Calculated properties

Compound  Symmetry  Case  Functional  Remark  Result
PdSeS  P2₁2₁2₁  -  r²SCAN+rVV10  without LO-TO splitting  highest Γ-point phonon frequency 382 cm^-1
Pd6Cu5Sn  Cmmm  -  r2SCAN  -  electronic density of states N(E_F) with SO coupling 0.22 per eV per atom
BeLiVO₄  I4̄  (100) plane strained biaxially by +2.25%  r²SCAN+D3(BJ)-ATM  -  average electronic part of the relative permittivity 3.306; polarization-averaged long-wavelength refractive index 1.818
Hf₂ZnO  Cmcm  -  rev-vdW-DF2  -  calculated electronic band gap 0.00 eV